1. triclinic Li2 O3 Se1 (space group P-1): r²SCAN+rVV10 formation energy from the elements -1.73 eV per atom [experiment: Li2 O3 Se1 (phase not stated): formation enthalpy -1031.8 kJ/mol, or -1.7823 eV/atom (298 K, solution calorimetry)]
2. FeO (space group C2/m), (111) surface, ending in FeO over FeO, from the bulk band edges: r²SCAN+U surface ionization potential (IP) 4.03 eV
3. Cd3Zn3S2Te4 (space group P3m1), +3.38% shear strain between [1-100] and [0001]: Stillinger-Weber (force field) (remark: without LO-TO splitting) highest Γ-point phonon frequency 390 cm^-1
4. triclinic H3 Te2 (space group P1): r²SCAN+D3(BJ) formation energy from the elements 0.19 eV per atom